Simulation summary

CsCl-type LiAg in Pm-3m, holes; r2SCAN with spin–orbit coupling (remark: The undoped crystal's own electrons and holes change the coefficient by 10 μV/K or more up to 10²⁰ per cm³ at 300 K, up to 10²¹ at 600 K and up to 10²¹ at 900 K, and the second set's often at heavier doping and lower temperature too. Those values, of which some even have their sign reversed, hang on the overlap, and on giving electrons and holes the same relaxation time. r2SCAN can close a real gap. HSE06 gives these bands no gap); 300 K Seebeck coefficient when doped to 1e+18 carriers per cubic centimeter: -3 μV/K; 300 K Seebeck coefficient when doped to 1e+19 carriers per cubic centimeter: -3 μV/K; 300 K Seebeck coefficient when doped to 1e+20 carriers per cubic centimeter: -3 μV/K; 300 K Seebeck coefficient when doped to 1e+21 carriers per cubic centimeter: -3 μV/K
Pb2SeO4F2 in C2/c, #15; GW (G0W0 from r2SCAN); computed smallest direct gap: 5.90 eV; quasiparticle renormalization factor Z at the VBM: 0.79; CBM quasiparticle weight Z: 0.82; bandgap calculated with spin–orbit coupling (SOC): 5.47 eV; computed SOC-corrected minimum direct gap: 5.64 eV
Pt3ReS8 in C2/m, #12; vdW-DF-C09; density of electronic states g(E) within roughly 0.4 eV on either side of the Fermi level: 0.407 states/eV per atom; spin polarization near EF: 2.07 %; largest on-site spin moment: 1.128 μ_B
Al2SbAs in Pmm2, interstitial H; r2SCAN+rVV10, against HSE06's band edges; defect donor level below the conduction band edge: 1.07 eV; EA − EV: 0.11 eV; deepest defect level measured from the nearest band edge: 0.11 eV; defect formation energy of interstitial hydrogen in the +1 charge state for EF at the top of the valence band: 1.62 eV
NaMnVO4 in Pnma; r2SCAN+U; incompressibility: 86 GPa
BiAs3S2Te4 in R3m, #160; PET-OMat-S+D3(BJ) (machine-learned potential) (remark: without LO-TO splitting); highest phonon wavenumber at q = 0 (without LO–TO splitting): 235 cm⁻¹
Hf3Sr2O8 in C2/m, #12, Hf self-interstitial (Hf_i); r2SCAN with HSE06 band edges; ZPL (h⁺ capture at q = +3): 4.10 eV; lattice relaxation energy for hole capture by the +3 charge state: 1.07 eV; peak photon energy emitted if hole capture by the +3 charge state is radiative: 3.03 eV; spectral width of the emission at room temperature (h⁺ capture, initial q = +3): 0.69 eV
CrZrTiO6 in P42nm; r2SCAN+U; Curie transition temperature: 29 K; molecular-field ordering temperature: 37 K; Weiss temperature: 37 K; bandwidth of the spin-wave dispersion: 18 meV; spin stiffness D: 41 meV Å²; exchange constant A: 0.33 pJ/m